Computed values

## CdHg3O4 (Pm), +2% biaxial strain in the (010) plane
HSEsol+SOC results
calculated smallest direct gap: 1.959 eV